Calculated properties

HoAs(100) grown on RuGa₂(010) by r2SCAN+rVV10 (remark: this method failed a lab check: work of separation) => work of separation 1.89 J/m^2
beryllium chloride (I4₁/acd, tetragonal) by r²SCAN => pressure coefficient of the band gap dE_g/dP -246 meV/GPa, computed dE_g/d ln V 2.25 eV, computed derivative of the smallest direct gap with respect to ln V 2.25 eV, bulk modulus (K) 9.2 GPa